Simulation summary

derived from AMSET without the carriers' screening of phonons (r2SCAN's bands fitted to HSE06's, with spin-orbit coupling), and from the phonons' Boltzmann equation (r2SCAN) run on monoclinic Mg2NbN3 (P2_1/c), temperature: 300 finished: peak figure of merit with holes at 600 K for the lattice scaled from 300 K = 0.109
derived from AMSET without the carriers' screening of phonons (r2SCAN's bands fitted to HSE06's, with spin-orbit coupling), and from the phonons' Boltzmann equation (r2SCAN) run on chalcopyrite copper aluminum diselenide (I-42d) finished: peak figure of merit with holes at 600 K for the lattice scaled from 300 K = 0.306